C12H36Cl3CrO6S6 in R-3 by r²SCAN+rVV10 → effective density of states in the valence band at 300 K 7.5e+20 cm⁻³, valence-band separation Ev1 − Ev2 within the VBM spin channel 0.15 eV, absolute energy difference between the majority- and minority-spin VBMs 0.17 eV
C7H12ClCuN5O6 in P-1 by r²SCAN+rVV10 → effective density of states in the valence band at 300 K 1.1e+21 cm⁻³, valence-band separation Ev1 − Ev2 within the VBM spin channel 0.00 eV, absolute energy difference between the majority- and minority-spin VBMs 0.22 eV
F8 Rh1 Zn2 in C2/m by r2SCAN meta-GGA → effective density of states in the valence band at 300 K 3e+20 cm⁻³, valence-band separation Ev1 − Ev2 within the VBM spin channel 0.04 eV, absolute energy difference between the majority- and minority-spin VBMs 0.27 eV
F11 O1 V4 in C2 by r²SCAN+U → effective density of states in the valence band at 300 K 3.8e+20 cm⁻³, valence-band separation Ev1 − Ev2 within the VBM spin channel 0.01 eV